Calculated properties

Task: estimate the r²SCAN+U result for Cs4CaNi3F12 (R-3m).
Answer: phonon entropy S<sub>ph</sub>(50 K) 72 J/(mol K), phonon entropy S<sub>ph</sub>(100 K) 204 J/(mol K), phonon entropy S<sub>ph</sub>(200 K) 436 J/(mol K), phonon entropy S<sub>ph</sub>(298 K) 606 J/(mol K), phonon entropy S<sub>ph</sub>(600 K) 934 J/(mol K) and phonon entropy S<sub>ph</sub>(1000 K) 1186 J/(mol K)